{"formula": "KScO2", "sg": "#166", "case": "zirconium substituting for scandium (Zr_Sc)", "xc": "r²SCAN with HSE06 band edges", "remark": "further charges may be stable", "0–0 transition energy for hole capture starting from charge state 0 [eV]": 4.69, "d_FC (hole capture, initial charge state 0) [eV]": 0.90, "average vibrational quantum for hole capture by a center of charge 0 [meV]": 68, "lower bound on the electron–phonon coupling strength (Huang–Rhys S) for hole capture at defect charge 0": 13.2, "classical hole capture barrier (q = 0) [eV]": 4.00, "emission peak energy for radiative hole capture in charge state 0 [eV]": 3.79}
{"formula": "TiAg2Zn", "sg": "#139", "xc": "HSE06 hybrid DFT", "near-Fermi-level density of states (DOS, window half-width ≈ 0.2 eV) [states/eV per atom]": 0.385, "average Fermi velocity [10⁵ m/s]": 5.340}
{"formula": "Mg4Ir2SnSi", "sg": "#187", "xc": "r2SCAN meta-GGA", "ε_2^inter(0.5 eV)": 9.4, "ε_2^inter(0.75 eV)": 10, "ε_2^inter(1 eV)": 12, "ε_2^inter(1.25 eV)": 17, "ε_2^inter(1.5 eV)": 12, "ε_2^inter(2 eV)": 14}
{"formula": "Y2Pt6Si", "sg": "#12", "xc": "r2SCAN meta-GGA", "width of the energy range where the principal components of Re ε differ in sign [eV]": 0.00, "average imaginary part of the interband relative permittivity (800–2500 nm)": 36}
{"formula": "Mn4Au2CN", "sg": "#164", "xc": "r2SCAN meta-GGA", "Mn 3d projected DOS at the Fermi level (states/eV per Mn atom)": 0.36, "Au 5d projected DOS at the Fermi level (states/eV per Au atom)": 0.069, "C 2p projected DOS at the Fermi level (states/eV per C atom)": 0.13, "N 2p projected DOS at the Fermi level (states/eV per N atom)": 0.29}
{"formula": "amorphous Zr0.58La0.25Hf0.17O1.88", "xc": "r²SCAN+rVV10", "remark": "a learned potential made the glass", "harmonic vibrational heat capacity per unit mass at 500 K [J g⁻¹ K⁻¹]": 0.439, "harmonic vibrational heat capacity per unit mass at 600 K [J g⁻¹ K⁻¹]": 0.452}
{"formula": "CsYBe2Cl8", "sg": "R-3", "xc": "r²SCAN+rVV10", "5p orbital population per Cs atom (occupied states)": 6.0, "mean energy of the filled cesium 5p states measured from the valence band edge [eV]": -5.75, "4d orbital population per Y atom (occupied states)": 1.5, "3p orbital population per Cl atom (occupied states)": 5.4, "mean energy of the filled chlorine 3p states measured from the valence band edge [eV]": -1.90}
{"formula": "AlTe", "sg": "R3m", "case": "at 2 GPa", "xc": "rev-vdW-DF2", "softest optical mode frequency at q = 0 (negative if unstable) [cm⁻¹]": 49.70, "mean κ_lat (T = 300 K) [W/mK]": 10.64, "phonon thermal conductivity perpendicular to the c-axis at 300 K [W/mK]": 14.29, "average lattice thermal conductivity of the isotopically pure crystal at 300 K [W/mK]": 11.57}
{"formula": "C8H16CuN8Pt", "sg": "#2", "xc": "HSE06 hybrid DFT", "calculated smallest direct band-gap energy E_g,dir [eV]": 4.14, "bandgap calculated with spin–orbit coupling (SOC) [eV]": 3.93}
{"formula": "TiS", "sg": "#187", "xc": "r2SCAN meta-GGA", "average Bader charge of Ti [e]": 1.36, "average Bader charge of S [e]": -1.36}
{"formula": "K4ICl7", "sg": "#1", "xc": "r2SCAN meta-GGA", "remark": "doubtful", "direction-averaged hole mass m_h (harmonic mean) [m0]": 0.939}
{"formula": "Nb2MoO6", "sg": "P2/c", "xc": "r²SCAN+U", "B_0 [GPa]": 187}
{"formula": "SrPtAl2Si", "sg": "#107", "case": "neutral antisite platinum on the aluminum sublattice (Pt_Al), 25-atom host supercell, chemical potentials taken from the elemental phases", "xc": "SG4", "defect formation enthalpy ΔH_f [eV]": -0.1}
{"formula": "NbRu", "sg": "P4/mmm", "xc": "r2SCAN meta-GGA", "small-sphere absorption in water over the 400–700 nm range [μm²/μm³]": 7.5, "small-sphere absorption in water over the 700–1350 nm range [μm²/μm³]": 4.9}
{"formula": "Cu2MgO4", "sg": "#88", "xc": "r2SCAN meta-GGA", "shortest Cu–O distance [Å]": 1.82, "shortest Mg–O distance [Å]": 2.19}
{"formula": "Hf2TiSe2Te4", "sg": "C2/m", "case": "sheet, 2 layers", "xc": "r2SCAN meta-GGA", "near-Fermi-level density of states (DOS, window half-width ≈ 0.2 eV) [states/eV per atom]": 0.211}